As2BrClSr4 [P2/m, monoclinic], 46% unlike-species pairs, P2/m ordering
functional: DFT (PBEsol)
cell volume per atom: 31.2 Å³/atom

CCrNNb [P4/mmm, tetragonal]
functional: DFT-LDA
net magnetization: 0.00 Bohr magnetons per atom

Cs2I5Sb [I4mm, tetragonal]
functional: HSE06 hybrid DFT
theoretical minimum direct band gap: 2.90 eV
theoretical band gap with SOC: 2.46 eV
theoretical direct band gap with SOC: 2.68 eV

Ba2CdTe3 [Pnma, orthorhombic]
functional: r²SCAN+rVV10
elastic shear modulus: 17 GPa
tensile modulus: 45 GPa

I4/mcm Co2B(110) on P63mc CdS(10-10)
functional: r²SCAN+rVV10 with HSE06 band edges
remark: this method failed a lab check: a barrier's change between two metals on one substrate
Schottky barrier height for electrons: 0.41 eV
Schottky barrier height for holes: 1.78 eV

FeGe2MgO6 [C2/c, monoclinic]
functional: r²SCAN, calibrated
Fe-57 chemical isomer shift: 1.08 mm/s

CdCl5CsK2 [Immm, orthorhombic]
functional: r²SCAN + SOC
energy separation of the spin-split valence bands: 0.00 meV
α (VB spin splitting): 0.00 eV Å
conduction-electron spin splitting: 0.00 meV
conduction band spin splitting parameter α_c: 0.00 eV Å

TiMnIrGe [F-43m]
functional: PET-OMat-S (machine-learned potential)
bulk modulus B_0: 210 GPa

Cu3Sn [R-3m, rhombohedral]
functional: r2SCAN meta-GGA
closest Cu–Cu contact distance: 2.46 Å
shortest Cu–Sn bond length: 2.81 Å

CaO6SnTe [P312, trigonal]
functional: DFT (PBEsol)
effective mass of electrons: 0.41 m₀

Hf2N3Y [P-3m1, trigonal]
functional: PBEsol + SOC
superconducting gap parameter Δ: 0.42 meV
relative variation of the superconducting energy gap Δ: 40 %
London penetration depth λ_L: 36 nm
coherence length: 300 nm
electronic specific heat coefficient γ including electron-phonon enhancement: 5.5 mJ/(K² mol of formula units)
density of states at the Fermi level for both spins: 0.25 per eV per atom

L12 Ni3Ti [Pm-3m, cubic]
functional: r2SCAN meta-GGA
mass per unit volume: 8.16 g/cm3
ΔE vs. competing phases: 17 meV/atom
cohesive energy E_c: 5.11 eV/atom
N(E_F): 0.18 per eV per atom

CrMo6V2 [P-3m1, trigonal]
functional: r2SCAN meta-GGA
EFG tensor eigenvalue V_zz for V: 0.00 ×10²¹ V/m²
EFG tensor eigenvalue V_zz for Cr: -0.12 ×10²¹ V/m²
EFG asymmetry parameter η at the Cr site: 0.00
magnitude of e²qQ/h at the Cr site: 0.426 MHz
highest Cr NQR frequency: 0.213 MHz

As2Fe2Y [I4/mmm, tetragonal]
functional: r2SCAN meta-GGA
number of 4d electrons per yttrium atom in filled states: 2.1
number of 3d electrons per iron atom in filled states: 6.7
normalized first moment of the occupied Fe 3d projected density of states about E_F: -3.13 eV
number of 4s electrons per arsenic atom in filled states: 1.6
normalized first moment of the occupied As 4s projected density of states about E_F: -11.92 eV
number of 4p electrons per arsenic atom in filled states: 4.0

B2La2N2RhRu [P-4m2, tetragonal]
functional: r2SCAN meta-GGA
bulk modulus B_0: 176 GPa

YbSc3(BO3)4 [P-1]
functional: r2SCAN meta-GGA
energy above the convex hull: 12 meV/atom
cohesive energy E_c: 6.88 eV/atom
mass per unit volume: 4.35 g/cm3
formation energy per atom including spin-orbit coupling: -3.236 eV/atom

Ca2Cu2Al3 [C2/m], (010) surface, ending in Ca2Cu2Al3 over Ca2Cu2Al3
functional: r2SCAN meta-GGA
work function φ: 3.64 eV

Mn3RhTe8 [R-3m]
functional: HSE06 hybrid DFT
theoretical bandgap energy: 0.00 eV

F6GdRb2 [P-62m, hexagonal]
functional: r2SCAN meta-GGA
theoretical full band gap of the gapped spin channel: 7.86 eV

Fr4O4Pt [I4/m, tetragonal]
functional: r²SCAN+rVV10
Pt 5d partial density of states at the Fermi level per eV per Pt atom: 1.14
O 2p partial density of states at the Fermi level per eV per O atom: 0.48

AsSn [C2/m, monoclinic]
functional: r²SCAN+rVV10
cell volume per atom: 27.9 Å³/atom

Ac2Se6Tl3Y [C2/m, monoclinic]
functional: r²SCAN+rVV10
heat of formation: -1.62 eV/atom

Al6CaNi [P4/mmm, tetragonal]
functional: r2SCAN meta-GGA
bulk modulus B_0: 82 GPa

AlCMnMo [P-3m1, trigonal]
functional: r2SCAN meta-GGA
elastic shear modulus: 106 GPa
tensile modulus: 264 GPa
Poisson's ratio σ: 0.24
mass per unit volume: 6.42 g/cm3
bulk modulus: 169 GPa
A^U: 0.17

BaGa2Se4 [Cccm, orthorhombic], evaluated at temperature T = 600 K
functional: r²SCAN+rVV10
50% quantile of the κ_L-weighted phonon frequency distribution for a 100 nm grain size: 42 cm-1
90% quantile of the κ_L-weighted phonon frequency distribution for a 100 nm grain size: 133 cm-1

BaN2Si [I-42d, tetragonal]
functional: HSE06 hybrid DFT
length of lattice vector a: 5.516 Å
cell parameter along the c axis: 7.532 Å
mass per unit volume: 5.607 g/cm3
mean nearest-neighbor separation: 2.009 Å

Ni8Pt [I4/mmm, tetragonal]
functional: r2SCAN meta-GGA
Pt atomic magnetic moment μ(Pt): 0.33 μB

Zr21.3Si9.8Y2.7O66.2 glass
functional: r²SCAN+rVV10
remark: a learned potential made the glass
Cahill-Pohl lower limit to the thermal conductivity at 300 K: 1.1 W/m·K
high-temperature minimum thermal conductivity (Cahill model): 1.2 W/m·K
longitudinal elastic wave speed: 5.88 km/s
shear-wave velocity V_S: 3.15 km/s

Ba4InZn [P4/mmm, tetragonal]
functional: r²SCAN+rVV10
bulk modulus B_0: 15 GPa

Li5O5Ta [C2/m, monoclinic], nitrogen substitutional on oxygen, Wyckoff position 2d (0, 0.5, 0.5)
functional: r²SCAN with HSE06 band edges
transition level ε(+1/0) measured from the VBM: 1.33 eV
transition level ε(+1/0) measured down from the CBM: 4.04 eV
transition level ε(0/−1) measured from the VBM: 1.80 eV
transition level ε(0/−1) measured down from the CBM: 3.57 eV

Fe3CuSb4Te4 [Pm]
functional: r2SCAN meta-GGA
remark: not the ground state
length of lattice vector a: 6.205 Å
b-axis lattice constant: 4.335 Å
cell parameter along the c axis: 13.15 Å
mass per unit volume: 5.767 g/cm3
mean nearest-neighbor separation: 2.565 Å
angle between the a and c axes of the conventional cell: 90.21 degrees

Cu3Se2 [R32, rhombohedral], biaxial ε_∥ = +2.4%, (0001) plane
functional: DFT (PBEsol)
N(E) within ~0.2 eV of E_F: 0.662 states/eV per atom
E_strain: 5.300 meV/atom
avg. in-plane stress (+ = tension): 2.476 GPa